orthorhombic Sr<sub>3</sub>GeS<sub>4</sub> (Pmn2<sub>1</sub>) / r2SCAN+rVV10 / theoretical density: 3.66 g/cm^3 / energy relative to competing phases: 56 meV/atom / cohesive energy: 4.67 eV per atom
monoclinic Mg<sub>2</sub>Zn<sub>2</sub>Se<sub>3</sub>S (Pc) / r2SCAN / theoretical density: 3.939 g/cm^3 / average nearest-neighbor distance ⟨d<sub>NN</sub>⟩: 2.415 Å / a-axis lattice constant: 6.601 Å / b: 7.045 Å / length of lattice vector c: 10.46 Å / angle β between the conventional lattice vectors a and c: 129.0 degrees
monoclinic GeSi<sub>3</sub> (C2/m) / r2SCAN / theoretical density: 3.141 g/cm^3 / average nearest-neighbor distance ⟨d<sub>NN</sub>⟩: 2.363 Å / a-axis lattice constant: 12.88 Å / b: 3.887 Å / length of lattice vector c: 6.727 Å / angle β between the conventional lattice vectors a and c: 100.0 degrees
cubic Mg<sub>3</sub>HgTe<sub>4</sub> (P-43m) / r2SCAN+rVV10 / theoretical density: 4.83 g/cm^3 / energy relative to competing phases: 10 meV/atom / cohesive energy: 2.83 eV per atom